DFT results

HSE run on ZnGeO3 (space group R-3c) finished: total spin moment per formula unit = 0.00 μB
r²SCAN run on thorium magnesium aluminum silicide ThMgAl44Si14 (space group P4/m) finished: total spin moment per formula unit = 0.00 μB
GGA-PBE run on intermetallic Fe3Sn (space group Pm-3m) finished: total spin moment per formula unit = 7.00 μB
r²SCAN run on intermetallic Pd9Tl2Pb (space group I4mm) finished: total spin moment per formula unit = 0.00 μB